Calculated properties

Compound, Method, Remark, Combined electronic and vibrational thermal conductivity at 100 K [W/m-K], Combined electronic and vibrational thermal conductivity at 150 K [W/m-K], Combined electronic and vibrational thermal conductivity at 200 K [W/m-K], Combined electronic and vibrational thermal conductivity at 250 K [W/m-K], Combined electronic and vibrational thermal conductivity at 400 K [W/m-K], Combined electronic and vibrational thermal conductivity at 500 K [W/m-K]
Al₂₀Ni₆₄P₁₆ glass, r2SCAN meta-GGA, a learned potential made the glass; this method failed its lab check, 2.13, 3.02, 3.86, 4.69, 7.19, 8.87
Al₅Hf₂₆Nb₁₈Ti₅₁ glass, r2SCAN meta-GGA, a learned potential made the glass; some cells are partly ordered; this method failed its lab check, 1.83, 2.60, 3.34, 4.08, 6.33, 7.87